First-principles data

At the r²SCAN+U level, LuFe2O4 (space group Pm) shows a K<sub>0</sub> of 166 GPa. Experiment gives LuFe2O4 (Pm) a bulk modulus of 170 GPa (M2 monoclinic Pm high-pressure form, powder, 298 K, high-pressure phase, extrapolated to zero pressure, synchrotron XRD).
According to r2SCAN, VMoSi<sub>3</sub>Ge (space group Cm, #8) (remark: without LO-TO splitting) has an ω<sub>max</sub>(Γ) of 404 cm-1.
At the r²SCAN+DMFT at 600 K with a fixed double counting level, orthorhombic MnFeP (space group Pnma) (double counting: fixed, bands: r2scan, kelvin: 600) shows a percentage of magnetic-ion-derived states at the poorer edge of the DMFT gap E<sub>g</sub>, reported as 0 if E<sub>g</sub> is zero or set by a wide band of 0.00 %.
According to r2SCAN, BaAl<sub>4</sub>O<sub>7</sub> (space group Pnma, #62) has an average on-site force constant of Ba of 50 N/m, an average on-site force constant of Al of 478 N/m and an average on-site force constant of O of 295 N/m.
According to r2SCAN, the (001) facet of LaThB<sub>4</sub>C<sub>2</sub> (space group Pbam, #55) has an E<sub>vac</sub> − E<sub>F</sub> of 2.59 eV.
According to HSE06+SOC, Ge<sub>4</sub>SeS<sub>3</sub> (space group Pm, #6) has an intrinsic thermopower along the most conductive direction at 600 K of -227 μV/K, an intrinsic thermopower along the most conductive direction at 900 K of -101 μV/K, a thermoelectric power of the undoped crystal along its second-best conducting axis at 600 K of 130 μV/K, a thermoelectric power of the undoped crystal along its second-best conducting axis at 900 K of 23 μV/K and an intrinsic Seebeck coefficient along the least conductive principal axis at 900 K of -134 μV/K.
At the r²SCAN+rVV10 level, CeBr<sub>2</sub> (space group R3m, #160) shows an E_above_hull of 5 meV atom⁻¹, a cohesion energy of 4.41 eV/atom and a mass density of 5.06 g cm⁻³.
According to r2SCAN, ZrTiCo (space group P2<sub>1</sub>/m, #11) has an unscreened Drude plasma energy of 2.34 eV, a minimum principal-axis bare plasma energy ħω_p,min of 1.83 eV, a lowest bulk plasmon energy of 16.23 eV, a total solar absorptance of an opaque surface of 41 %, a daylight transmittance of a 10 nm film of 21 % and an energy width ΔE of the hyperbolic window of 0.00 eV.
At the r2SCAN level, Zr<sub>4</sub>CuInC<sub>2</sub> (space group P-6m2, #187) shows a Zr 4d partial density of states at the Fermi level per eV per Zr atom of 0.83, a Cu 3d partial density of states at the Fermi level per eV per Cu atom of 0.14, an In 5s partial density of states at the Fermi level per eV per In atom of 0.030, an In 5p partial density of states at the Fermi level per eV per In atom of 0.20 and a C 2p partial density of states at the Fermi level per eV per C atom of 0.12.
At the PBEsol level, RbLi2CrO4 (space group I-42m, no. 121) (opposite spins on successive (001) layers) shows a largest local magnetic moment (spin contribution) of 0.730 μB and a total energy with respect to the ferromagnetically initialized calculation of 0.20 meV per Cr atom.
At the r2SCAN level, BaCuAl (space group Pnma, #62) shows an unscreened Drude plasma energy of 2.41 eV, a minimum principal-axis bare plasma energy ħω_p,min of 1.67 eV, a lowest bulk plasmon energy of 9.42 eV, a Q<sub>LSP</sub> (−ε′/ε″) at 633 nm of 0.27, a total solar absorptance of an opaque surface of 43 % and a daylight transmittance of a 10 nm film of 32 %.
At the r²SCAN+SOC level, the (111) surface of Zr3Sn (space group Pm-3m) (12.7 Å film) shows an E<sub>vac</sub> − E<sub>F</sub> of 4.07 eV.
According to PBEsol, PbSn<sub>2</sub>ZnS<sub>4</sub> (space group Cm, #8) (+1.5% equibiaxial strain in (100)) has a lowest q = 0 optical phonon frequency ν<sub>opt</sub> (minus sign if imaginary) of 46.49 cm-1.
At the r2SCAN level, AgHg<sub>2</sub>BS<sub>4</sub> (space group Pmn2<sub>1</sub>, #31) shows a highest thickness-shear piezoelectric coupling K² of 5.8 %, a maximum e<sub>31</sub>,f of 0.74 C/m² and a maximum thin-film energy harvesting figure of merit of 3.5 GPa.
According to r2SCAN, Ca2Pd6ZnB (space group No. 166) has an electric field gradient (EFG) V<sub>zz</sub> at calcium nuclei of 1.14 ×10²¹ V/m², a quadrupole asymmetry parameter for calcium of 0.00, a magnitude of the Ca quadrupole coupling constant of 1.12 MHz, a Ca NQR frequency ν<sub>NQR</sub> (highest line) of 0.241 MHz, an electric field gradient (EFG) V<sub>zz</sub> at palladium nuclei of -8.39 ×10²¹ V/m² and a quadrupole asymmetry parameter for palladium of 0.09.
At the r²SCAN shifted to the HSE06 gap level, Cu<sub>2</sub>F<sub>5</sub> (space group C2/c, #15) shows a static index of refraction (electronic only) of 2.80, an ε<sub>inf</sub> of 7.83, an optical birefringence (λ → ∞) of 1.729, a Δn(589 nm) of 2.085, a direct absorption onset at α = 1 μm⁻¹ of 1.16 eV and a theoretical absorption onset relative to the band gap of 0.00 eV.
At the r2SCAN level, Ti3GaC (space group Pm-3m) shows a mean atomic volume of 14.2 Å³/atom.
At the r²SCAN+rVV10 with HSE06 band edges level, Pm-3m LaPb3(100) on P42/mnm Bi2MgO6(100) (remark: this method failed a lab check: a barrier's change between two metals on one substrate) shows a Schottky barrier Φ<sub>n</sub> of -1.10 eV and a Schottky barrier Φ<sub>p</sub> of 2.16 eV.
At the r2SCAN level, the (111) facet of Sc<sub>11</sub>Os<sub>4</sub> (space group Fm-3m, #225) shows a surface energy per unit area of 1.48 J/m^2.
According to LDA, Ti<sub>2</sub>In<sub>2</sub>N (space group R-3m, #166) has a density of states within about 0.4 eV of the Fermi energy of 0.549 states/eV per atom.
According to r²SCAN+rVV10, C9H13NO6 (space group P21) has an E_above_hull of 215 meV atom⁻¹, a cohesion energy of 4.67 eV/atom and a mass density of 1.54 g cm⁻³.
According to r²SCAN+SOC, conduction electrons in Al<sub>2</sub>AsP (space group I-42d, #122) has a maximum S²σ/τ at 300 K of 8.2 ×10¹⁰ W/(m K² s), a maximum S²σ/τ at 600 K of 23 ×10¹⁰ W/(m K² s) and a maximum S²σ/τ at 900 K of 40 ×10¹⁰ W/(m K² s).
According to r²SCAN+rVV10, the (001) facet of Ba<sub>3</sub>Ge<sub>2</sub>N<sub>2</sub> (space group P2<sub>1</sub>/m, #11) (BaGe-terminated, with N beneath) has an average surface stress (f<sub>xx</sub> + f<sub>yy</sub>)/2 (positive in tension) of 0.4 N/m.
At the r²SCAN+D3(BJ) level, Ga<sub>2</sub>IBr (space group C2/m, #12) shows a mean atomic volume of 34.3 Å³/atom.
At the PBEsol+DMFT level, a film, in (10-11) orientation, of Cr<sub>2</sub>Pd<sub>2</sub>C (~7 Å thick, indexed on the ordered crystal's axes, outermost Cr replaced by Ti) shows a largest persistent d-electron local moment in the paramagnet of 0.405 μB, a largest unscreened (instantaneous) d-shell local moment of 1.990 μB and a quasiparticle mass enhancement factor m*/m<sub>b</sub> of 1.276.
According to r2SCAN, K<sub>2</sub>Pd(OH)<sub>6</sub> (space group R-3, #148) has a 3p-projected electron count per K site in the occupied bands of 6.0, a potassium 3p band centre (filled states only, valence band top at zero) of -11.49 eV, a 4d-projected electron count per Pd site in the occupied bands of 7.9, a palladium 4d band centre (filled states only, valence band top at zero) of -3.16 eV, a 2p-projected electron count per O site in the occupied bands of 5.0 and an oxygen 2p band centre (filled states only, valence band top at zero) of -2.80 eV.
According to HSE06, Ba2HfVO6 (space group I4/mmm) has a theoretical direct gap E<sub>g</sub>^dir of 2.30 eV and a theoretical E<sub>g</sub>^SOC of 2.30 eV.
According to r²SCAN+rVV10, amorphous Sn32Zn29Ga25In14 oxide (remark: a learned potential made the glass) has a ρ of 6.012 g cm⁻³, an elastic modulus of 101.241 GPa, an average cation coordination number of 4.946, a mean bond length of 2.016 Å and an energy of formation from the elements of -1.765 eV/atom.
According to r2SCAN, AgMgAsO<sub>4</sub> (space group I-4, #82) has a K<sub>0</sub> of 65 GPa.
According to HSE06, a neutral vacant Zn site (VZn) (site 2 of 3) in MgPd<sub>6</sub>Zn<sub>5</sub> (space group Cmmm, #65) (periodic cell with 36 atoms) has a density of states within about 0.4 eV of the Fermi energy of 0.188 states/eV per atom.
At the r²SCAN shifted to the HSE06 gap level, MgZn<sub>7</sub>O<sub>8</sub> (space group Cm, #8) shows a static index of refraction (electronic only) of 1.89, an ε<sub>inf</sub> of 3.58, an index of refraction at 589 nm of 1.97, an optical birefringence (λ → ∞) of 0.009, a Δn(589 nm) of 0.009 and a V-number of 12.
At the DD-RSH-CAM level, 2H-CuAlO<sub>2</sub> (-2% equibiaxial strain in (11-20)) shows a theoretical bandgap of 4.46 eV.